Calculated properties

r²SCAN run on CaMg3SiN4 in I4_1/a, No. 88 finished: shear modulus μ = 76.5 GPa, E = 192 GPa, Poisson's ratio = 0.25, D_calc = 3.02 g cm⁻³, bulk modulus = 129 GPa, AU = 0.11